Calculated properties

K2Sn2O3 (space group #199), gap: HSE06, wavelength: 589, thickness: 500 by r²SCAN+rVV10 with independent particles and HSE06's gap -> spread of the onset of absorption between polarisations 0.00 eV, absorption coefficient at 589 nm 3.51 per μm, limiting solar efficiency of a film 500 nm thick 25.2 %, electronic permittivity by independent particles 4.70